DFT results

Crystal, Space group, Theory, Result
SnPt6La2, No. 12, r²SCAN, energy above hull 34 meV/atom; cohesive energy 5.98 eV/atom; states at Fermi level 0.41 per eV per atom; unenhanced Sommerfeld coefficient 8.64 mJ/(mol K²); density 14.4 g/cm³; formation energy with spin-orbit coupling -0.920 eV/atom
SnRh2Mg4Ge, No. 187, r²SCAN, energy above hull 28 meV/atom; cohesive energy 3.58 eV/atom; states at Fermi level 0.29 per eV per atom; unenhanced Sommerfeld coefficient 5.44 mJ/(mol K²); density 5.61 g/cm³; formation energy with spin-orbit coupling -0.471 eV/atom
Sn6V6La, No. 191, r²SCAN, energy above hull 24 meV/atom; cohesive energy 4.23 eV/atom; states at Fermi level 0.53 per eV per atom; unenhanced Sommerfeld coefficient 16.4 mJ/(mol K²); density 7.38 g/cm³; formation energy with spin-orbit coupling -0.266 eV/atom
CoCrCaP2, No. 119, r²SCAN, energy above hull 39 meV/atom; cohesive energy 4.22 eV/atom; states at Fermi level 0.43 per eV per atom; unenhanced Sommerfeld coefficient 5.05 mJ/(mol K²); density 4.45 g/cm³
ZnPt4La2Ge3, No. 115, r²SCAN, energy above hull 0.0 meV/atom; cohesive energy 5.39 eV/atom; states at Fermi level 0.49 per eV per atom; unenhanced Sommerfeld coefficient 11.5 mJ/(mol K²); density 11.49 g/cm³; formation energy with spin-orbit coupling -0.997 eV/atom
CoScSi3, No. 65, r²SCAN, energy above hull 19 meV/atom; cohesive energy 5.12 eV/atom; states at Fermi level 0.42 per eV per atom; unenhanced Sommerfeld coefficient 4.95 mJ/(mol K²); density 4.15 g/cm³
CuMg6ZnO8, P4/mmm, r2SCAN+U, energy above hull 35 meV/atom; states at Fermi level 0.04 per eV per atom; unenhanced Sommerfeld coefficient 1.6 mJ/(mol K²); density 4.47 g/cm³
InNi9Si2, No. 123, r²SCAN, energy above hull 34 meV/atom; cohesive energy 4.76 eV/atom; states at Fermi level 0.64 per eV per atom; unenhanced Sommerfeld coefficient 18.0 mJ/(mol K²); density 8.69 g/cm³
Bi5TiY3, No. 193, r2SCAN+rVV10, energy above hull 72 meV/atom; cohesive energy 4.17 eV/atom; states at Fermi level 0.35 per eV per atom; unenhanced Sommerfeld coefficient 7.38 mJ/(mol K²); density 9.28 g/cm³; formation energy with spin-orbit coupling -0.750 eV/atom
LaMgAl, P-62m, r²SCAN, energy above hull 8 meV/atom; cohesive energy 3.42 eV/atom; states at Fermi level 0.25 per eV per atom; unenhanced Sommerfeld coefficient 1.74 mJ/(mol K²); density 3.92 g/cm³
ZnCuSe2, No. 31, r²SCAN, energy above hull 47 meV/atom; cohesive energy 3.09 eV/atom; states at Fermi level 0.63 per eV per atom; unenhanced Sommerfeld coefficient 5.92 mJ/(mol K²); density 5.56 g/cm³
Rh4Mg8Ca, No. 139, r²SCAN, energy above hull 52 meV/atom; cohesive energy 3.25 eV/atom; states at Fermi level 0.37 per eV per atom; unenhanced Sommerfeld coefficient 11.2 mJ/(mol K²); density 4.47 g/cm³
MnCrVNb, No. 216, r²SCAN, energy above hull 127 meV/atom; cohesive energy 4.44 eV/atom; states at Fermi level 0.54 per eV per atom; unenhanced Sommerfeld coefficient 5.08 mJ/(mol K²); density 7.60 g/cm³
Ga4Au3Cu7, No. 12, r²SCAN, energy above hull 58 meV/atom; cohesive energy 3.56 eV/atom; states at Fermi level 0.28 per eV per atom; unenhanced Sommerfeld coefficient 9.1 mJ/(mol K²); density 11.14 g/cm³; formation energy with spin-orbit coupling -0.079 eV/atom
AlZnPd2Sc4, No. 166, r²SCAN, energy above hull 37 meV/atom; cohesive energy 4.33 eV/atom; states at Fermi level 0.61 per eV per atom; unenhanced Sommerfeld coefficient 11.52 mJ/(mol K²); density 5.45 g/cm³
Sc2AgSi3, Fmmm, r²SCAN, energy above hull 96 meV/atom; cohesive energy 4.64 eV/atom; states at Fermi level 0.31 per eV per atom; unenhanced Sommerfeld coefficient 4.32 mJ/(mol K²); density 4.43 g/cm³